| Formula | Space group | Case | Method | Formation energy [eV/atom] |
|---|---|---|---|---|
| Fe2Rh3Ge | P-3m1 | - | r²SCAN | -0.32 |
| Ta2Nb2AsP3 | Pmm2 | - | HSE | -1.06 |
| tetragonal InSe2Tl | I4/mcm | - | HSE06, corrected for spin-orbit coupling | -0.58 |
| MoTaTi | Cm | no spin | r²SCAN | -0.07 |